DFT results

formula  space group  functional  remark  result
Sr5CaHg4  P4/mmm  r²SCAN  -  ρ 6.134 g/cm³; average nearest-neighbor distance 3.464 Å; lattice parameter a 3.975 Å; c 21.94 Å; average distance from the Hg site to its 8 nearest neighbors 3.432 Å
Al₅Sb₃Te₃  No. 8  r²SCAN  -  ρ 4.34 g/cm³; signed distance to the hull of all other phases (positive above) 23 meV atom⁻¹; cohesive energy 3.33 eV atom⁻¹
Ru₃Fe  No. 194  r²SCAN  -  ρ 11.38 g/cm³; signed distance to the hull of all other phases (positive above) 102 meV atom⁻¹; cohesive energy 5.79 eV atom⁻¹; DOS at the Fermi level 0.71 per eV per atom
amorphous Fe30Co27Cr27Nb16  -  r²SCAN  a learned potential made the glass  mass density 7.855 g/cm³; ⟨CN⟩ 12.595; avg. bond length 2.659 Å; ΔEf 0.238 eV atom⁻¹
Os3Ir  P63/mmc  r²SCAN  -  ρ 22.50 g/cm³; signed distance to the hull of all other phases (positive above) 11 meV atom⁻¹; cohesive energy 7.87 eV atom⁻¹; DOS at the Fermi level 0.62 per eV per atom
MgCs₄Cl₆  No. 167  r2SCAN+rVV10  -  ρ 3.38 g/cm³; signed distance to the hull of all other phases (positive above) 21 meV atom⁻¹; cohesive energy 3.49 eV atom⁻¹
Re₃ScN₆  No. 8  r²SCAN  -  ρ 9.91 g/cm³; signed distance to the hull of all other phases (positive above) 246 meV atom⁻¹; cohesive energy 5.93 eV atom⁻¹
V₂NiO₅  No. 2  r2SCAN+U  -  ρ 4.49 g/cm³; signed distance to the hull of all other phases (positive above) 10 meV atom⁻¹
RuMnBr₆  No. 12  r2SCAN+rVV10  -  ρ 4.854 g/cm³; average nearest-neighbor distance 2.499 Å; lattice parameter a 6.433 Å; cell parameter along the b axis 11.22 Å; c 6.409 Å; β angle of the conventional unit cell 110.0 degrees
aluminum zirconium oxide glass (Al₀.₇₂Zr₀.₂₈O₁.₆₄)  -  r2SCAN+rVV10  a learned potential made the glass  mass density 3.94 g/cm³
ScZrCr4  I-4m2  r²SCAN  -  ρ 5.54 g/cm³
CdP₈N₁₄  No. 64  r2SCAN+rVV10  -  ρ 3.69 g/cm³; signed distance to the hull of all other phases (positive above) -47 meV atom⁻¹; cohesive energy 4.74 eV atom⁻¹
Cr2ZnGe  P21/m  r²SCAN  -  ρ 6.73 g/cm³; signed distance to the hull of all other phases (positive above) 87 meV atom⁻¹; cohesive energy 3.04 eV atom⁻¹; DOS at the Fermi level 0.44 per eV per atom
Ni-Ti-N glass (28 at.% Ti and 22 at.% N, balance Ni)  -  r²SCAN  a learned potential made the glass; the alloy has partly unmixed; some cells are partly ordered  mass density 6.82 g/cm³
Mg₅Ti₄Sc  No. 123  PBEsol  -  ρ 3.054 g/cm³; average nearest-neighbor distance 2.942 Å; lattice parameter a 2.942 Å; c 22.49 Å; average distance from the Mg site to its 12 nearest neighbors 3.023 Å
Nb₃TaP₃N  No. 8  r²SCAN  -  ρ 8.041 g/cm³; average nearest-neighbor distance 2.413 Å; lattice parameter a 11.73 Å; cell parameter along the b axis 3.161 Å; c 6.570 Å; β angle of the conventional unit cell 106.1 degrees